Simulation summary

Cr-Ru compound CrRu5 (Cm, monoclinic), neutral Cr_Ru center (site 1 of 5), supercell size: 36 atoms, chemical potential limit: Cr-rich
functional: r2SCAN+rVV10
E_form: 0.57 eV

scandium rhodium carbide (ScRh3C) (Pm-3m, cubic)
functional: r²SCAN
dip position in the reflection spectrum: 390 nm
minimum reflectance of the dip: 48 %